DFT results

| crystal | symmetry | theory | result |
|---|---|---|---|
| Al2AsP | Pmn21, #31 | DFT (PBEsol) | unit cell volume 173.1 Å³; number of atoms in the cell 8; volume per atom 21.64 Å³ |
| ClHfN2Sc | P3m1, #156 | r2SCAN+rVV10 | unit cell volume 75.15 Å³; number of atoms in the cell 5; volume per atom 15.03 Å³ |
| Cd3Se2SnTe2 | Fmm2, #42 | DFT (PBEsol) | unit cell volume 820.6 Å³; number of formula units Z 4 |
| CsCl-type RuZr | - | r2SCAN meta-GGA | unit cell volume (Z = 1) 34.64 Å³ |
| cuprite cuprous oxide | - | rigid-ion Morse (force field) | unit cell volume (6 atoms) 77.88 Å³ |
| MnFe2In3 intermetallic | P4/mmm, #123 | MACE-MPA-0 (machine-learned potential) | unit cell volume 101.4 Å³; number of atoms in the cell 6; volume per atom 16.90 Å³ |
| antifluorite rubidium oxide | - | PET-OMAD-S (machine-learned potential) | unit cell volume 301.1 Å³; number of atoms in the cell 12 |
| yttrium indium sulfide (YInS3) | Cm, #8 | HSE06+D3 | unit cell volume (10 atoms) 255.2 Å³ |
| LiBaH3 | Pm-3m | DFT-LDA | unit cell volume (Z = 1) 59.02 Å³; volume per atom 11.80 Å³ |
| potassium lithium scandium bromide (K2LiScBr6) | I4/m, #87 | PET-OMat-S (machine-learned potential) | unit cell volume 614.0 Å³; number of atoms in the cell 20 |
| CuSe | Pmmn | PBE+D3(BJ) | unit cell volume (4 atoms) 69.72 Å³ |
| TaNi2Au intermetallic | I-4m2, #119 | r2SCAN meta-GGA | unit cell volume 109.8 Å³; number of atoms in the cell 8 |
| calcium tungstate | I41/a, #88 | r2SCAN meta-GGA | unit cell volume (24 atoms) 311.5 Å³; volume per atom 12.98 Å³ |
| AsNiO4Sb | Pbam, #55 | r2SCAN+U | unit cell volume 396.2 Å³; number of atoms in the cell 28; volume per atom 14.15 Å³ |
| barium lanthanum cobalt oxide (Ba2LaCoO6) | Fm-3m, #225 | DFT (PBEsol) | unit cell volume 571.8 Å³; number of formula units Z 4 |
| SiGe7N16 | R-3 | DFT (PBEsol) | unit cell volume (hexagonal axes) 605.8 Å³; number of formula units Z 3 |